DFT results

Within DFT (r2SCAN), Al1 Ca5 Pb4 (P4/mmm, tetragonal) is found to have an atomic volume of 28.9 Å3/atom.
C1 Sc2 Sr4 (I4₁/amd, tetragonal) (P = 1.5 GPa) was studied in PET-MAD-S 1.6 (machine-learned potential), where its atomic volume equals 33.0 Å3/atom.